Computed values

Ti₃Ir₃Si₂Ge (space group P6̄, #174) by r2SCAN meta-GGA → unit cell volume 132.3 Å³, number of atoms in the cell 9